Calculated properties

Crystal & Symmetry & Functional & Result \\
\hline
ZrVO4F & C2/m & MACE-MPA-0 (machine-learned potential) & volume of the unit cell (Z = 4) 397.0 Å³ \\
TaSi$_{5}$C$_{6}$ & P3m1 & GFN1-xTB (tight binding) & volume of the unit cell (Z = 1) 140.3 Å³ \\
Ni$_{2}$V$_{2}$N & P4/mmm & PBEsol & volume of the unit cell 53.74 Å³; number of formula units Z 1; volume per atom 10.75 Å³ \\
double perovskite Sr$_{2}$YSbO$_{6}$ & - & PBE & volume of the unit cell (Z = 2) 288.4 Å³ \\
SrPtAs$_{2}$ & P2/m & HSE06 & volume of the unit cell 94.61 Å³; number of formula units Z 1 \\
Pd$_{3}$Al & Pm$\bar{3}$m & r2SCAN & volume of the unit cell (Z = 1) 58.03 Å³ \\
Pd$_{3}$PtGa$_{2}$Al$_{3}$ & R3m & r2SCAN & volume of the unit cell (hexagonal axes, Z = 3) 413.1 Å³; volume per atom 15.30 Å³ \\
K2Mo4O13 & P-1 & r2SCAN & volume of the unit cell (38 atoms) 568.9 Å³ \\